Computed values

HP-Bi2O3 [P31c] | DFT-r2SCAN | electron effective mass in the ab plane 0.33 mₑ | electron effective mass along c 0.39 mₑ